First-principles data

[r2SCAN+U] MnSnGeO6 (P312), temperature: 300: four-phonon scattering fraction for heat-carrying modes at 300 K from the Boltzmann transport equation with r2SCAN+U = 2.1 %, Λ_50 (r2SCAN+U phonon BTE, 300 K) = 128.8 nm